Neutral Vac_Re in Re3YbO12 (P6_3/m, No. 176) (Re-rich limit) was studied in r²SCAN, where its formation energy before geometry optimization equals 17.59 eV and its change in net magnetic moment equals 3 Bohr magnetons.
Within r2SCAN+rVV10, GdTeBr (Pmmn, No. 59) is found to have an a-axis hole mass mh,a of 0.29 mₑ, a hole effective mass along the b axis of 0.68 mₑ and a hole effective mass along the c axis of 17 mₑ.